Simulation summary

Calculations on Co2LiO4 (P2/m) (at 300 kelvin) with r²SCAN+U yield a median heat-carrier MFP of 21 nm, a median group velocity of heat-carrying phonons of 5.0 km/s and a median relaxation time of heat-carrying phonons of 4.3 ps.
Calculations on CaZr(BO3)2 (R-3) (at 600 K) with r2SCAN yield a median heat-carrier MFP of 9.7 nm, a median group velocity of heat-carrying phonons of 3.4 km/s and a median relaxation time of heat-carrying phonons of 2.4 ps.
Calculations on monoclinic lithium manganese sulfate (at 300 kelvin) with r²SCAN+U yield a median heat-carrier MFP of 13 nm and a median group velocity of heat-carrying phonons of 2.8 km/s.
Calculations on IrO6PtSr (P312) (at 600 kelvin) with r2SCAN yield a median heat-carrier MFP of 14 nm, a median group velocity of heat-carrying phonons of 2.3 km/s and a median relaxation time of heat-carrying phonons of 6.1 ps.
With r²SCAN+rVV10, we obtain for Ba2Ca2As2O (I4/mmm) (at 300 K) a median heat-carrier MFP of 36 nm, a median group velocity of heat-carrying phonons of 2.4 km/s and a median relaxation time of heat-carrying phonons of 12 ps.
With r2SCAN, we obtain for ZnBeSe2 (P-4m2) (at 600 K) a median heat-carrier MFP of 44 nm, a median group velocity of heat-carrying phonons of 2.4 km/s and a median relaxation time of heat-carrying phonons of 17 ps.
Calculations on CuIn3P2Te2 (P-4m2) (at 600 kelvin) with r²SCAN+rVV10 yield a median heat-carrier MFP of 49 nm, a median group velocity of heat-carrying phonons of 2.0 km/s and a median relaxation time of heat-carrying phonons of 25 ps.
Calculations on indium oxyhydroxide (Pmn2_1) (at 600 kelvin) with r2SCAN yield a median heat-carrier MFP of 23 nm, a median group velocity of heat-carrying phonons of 3.0 km/s and a median relaxation time of heat-carrying phonons of 6.9 ps.
Calculations on As2HfMnO8 (I-4m2) (at 600 kelvin) with r²SCAN+U yield a median heat-carrier MFP of 12 nm, a median group velocity of heat-carrying phonons of 3.1 km/s and a median relaxation time of heat-carrying phonons of 3.9 ps.
With r2SCAN, we obtain for AgSiF5 (C2/c) (at 300 K) a median heat-carrier MFP of 2.0 nm, a median group velocity of heat-carrying phonons of 2.4 km/s and a median relaxation time of heat-carrying phonons of 0.59 ps.
Calculations on InS6Sc3 (R3) (at 600 kelvin) with r2SCAN yield a median heat-carrier MFP of 20 nm, a median group velocity of heat-carrying phonons of 2.9 km/s and a median relaxation time of heat-carrying phonons of 5.5 ps.
Calculations on arsenopyrite-type RuSSb (at 600 kelvin) with r2SCAN yield a median heat-carrier MFP of 68 nm, a median group velocity of heat-carrying phonons of 3.3 km/s and a median relaxation time of heat-carrying phonons of 20 ps.
Calculations on Sr2CaF6 (Immm) (at 600 K) with r2SCAN yield a median heat-carrier MFP of 9.4 nm, a median group velocity of heat-carrying phonons of 2.9 km/s and a median relaxation time of heat-carrying phonons of 2.9 ps.
Calculations on Cu2Se3SiTeZn (Cm) (at 600 kelvin) with r2SCAN yield a median heat-carrier MFP of 64 nm, a median group velocity of heat-carrying phonons of 2.3 km/s and a median relaxation time of heat-carrying phonons of 23 ps.
With r2SCAN, we obtain for CaMg2O7Ti2 (Cmc2_1) (at 600 kelvin) a median heat-carrier MFP of 9.2 nm, a median group velocity of heat-carrying phonons of 4.2 km/s and a median relaxation time of heat-carrying phonons of 1.8 ps.
Calculations on As2Ru3Ti2 (R3m) (at 600 kelvin) with r2SCAN yield a median heat-carrier MFP of 13 nm, a median group velocity of heat-carrying phonons of 2.9 km/s and a median relaxation time of heat-carrying phonons of 4.2 ps.
With r2SCAN, we obtain for CaLiSb (Pnma) (at 300 kelvin) a median heat-carrier MFP of 30 nm, a median group velocity of heat-carrying phonons of 2.3 km/s and a median relaxation time of heat-carrying phonons of 13 ps.
Calculations on GdO4Ru (C2/c) (at 300 kelvin) with r2SCAN yield a median heat-carrier MFP of 45 nm, a median group velocity of heat-carrying phonons of 2.9 km/s and a median relaxation time of heat-carrying phonons of 15 ps.
With r²SCAN+U, we obtain for Ba2NiTe4O10Cl2 (P-1) (at 600 K) a median heat-carrier MFP of 7.2 nm, a median group velocity of heat-carrying phonons of 1.9 km/s and a median relaxation time of heat-carrying phonons of 3.6 ps.
Calculations on Ge2MnO6 (P4_2/mnm) (at 300 kelvin) with r²SCAN+U yield a median heat-carrier MFP of 91 nm, a median group velocity of heat-carrying phonons of 4.7 km/s and a median relaxation time of heat-carrying phonons of 16 ps.
Calculations on Cd8Te7Se (F-43m) (at 300 K) with r²SCAN+rVV10 yield a median heat-carrier MFP of 110 nm, a median group velocity of heat-carrying phonons of 1.6 km/s and a median relaxation time of heat-carrying phonons of 96 ps.
Calculations on Heusler Co2MnSi (Fm-3m) (at 600 K) with r2SCAN yield a median heat-carrier MFP of 12 nm, a median group velocity of heat-carrying phonons of 3.3 km/s and a median relaxation time of heat-carrying phonons of 4.4 ps.
With r²SCAN+rVV10, we obtain for GeKNdS4 (P2_1) (at 600 kelvin) a median heat-carrier MFP of 7.2 nm, a median group velocity of heat-carrying phonons of 2.0 km/s and a median relaxation time of heat-carrying phonons of 3.2 ps.
Calculations on post-titanite CaGe2O5 (at 600 kelvin) with r2SCAN yield a median heat-carrier MFP of 25 nm, a median group velocity of heat-carrying phonons of 3.9 km/s and a median relaxation time of heat-carrying phonons of 5.7 ps.
Calculations on Ba3HfF10 (Cmcm) (at 300 K) with r2SCAN yield a median heat-carrier MFP of 2.9 nm, a median group velocity of heat-carrying phonons of 1.9 km/s and a median relaxation time of heat-carrying phonons of 1.8 ps.
Calculations on delafossite AgScO2 (R-3m) (at 300 K) with r2SCAN yield a median heat-carrier MFP of 50 nm, a median group velocity of heat-carrying phonons of 4.0 km/s and a median relaxation time of heat-carrying phonons of 12 ps.
With r²SCAN+U, we obtain for CrCuO6Sb (P4_2nm) (at 600 kelvin) a median heat-carrier MFP of 18 nm, a median group velocity of heat-carrying phonons of 3.8 km/s and a median relaxation time of heat-carrying phonons of 4.2 ps.
Calculations on Zn2InTaN4 (Pmn21) (at 600 K) with r2SCAN yield a median heat-carrier MFP of 73 nm, a median group velocity of heat-carrying phonons of 2.6 km/s and a median relaxation time of heat-carrying phonons of 25 ps.
Calculations on Cl8CoMg3 (R-3m) (at 300 kelvin) with r²SCAN+U+rVV10 yield a median heat-carrier MFP of 24 nm, a median group velocity of heat-carrying phonons of 2.8 km/s and a median relaxation time of heat-carrying phonons of 7.3 ps.
With r²SCAN+U, we obtain for InNi2O6Sb (R3) (at 600 kelvin) a median heat-carrier MFP of 39 nm, a median group velocity of heat-carrying phonons of 3.3 km/s and a median relaxation time of heat-carrying phonons of 9.6 ps.
With r²SCAN+U+rVV10, we obtain for titanium trichloride (C2/c) (at 600 kelvin) a median heat-carrier MFP of 6.6 nm, a median group velocity of heat-carrying phonons of 2.1 km/s and a median relaxation time of heat-carrying phonons of 2.7 ps.
Calculations on zinc gallate spinel (at 300 kelvin) with r2SCAN yield a median heat-carrier MFP of 180 nm, a median group velocity of heat-carrying phonons of 3.7 km/s and a median relaxation time of heat-carrying phonons of 44 ps.